DFT results

crystal & symmetry & functional & remark & magnetic moment [μB per formula unit] \\
\hline
La2ZrAg & P4/mmm & DFT-r2SCAN & - & 0.00 \\
Bi$_2$Pt$_2$YGd & R3m & DFT-HSE06 & another spin order may be lower & 7.01 \\
monoclinic NbInO$_4$ & - & HSEsol & - & 0.00 \\
Sn$_6$Mn$_6$Mg & P6/mmm & DFT-PBE & other calculations of this phase find no net moment & 13.90 \\